With r²SCAN+U, harmonic, at constant volume, we obtain for NaCuO2 in Pnma a r2SCAN+U harmonic constant-volume heat capacity at 298 K of 77.6 J/(mol K).

With r²SCAN+U, harmonic, at constant volume, we obtain for CuNbO3 in R3c a r2SCAN+U harmonic constant-volume heat capacity at 298 K of 100.5 J/(mol K).

Calculations on CuFeO3 in R-3 with r²SCAN+U, harmonic, at constant volume yield a r2SCAN+U harmonic constant-volume heat capacity at 298 K of 96.5 J/(mol K).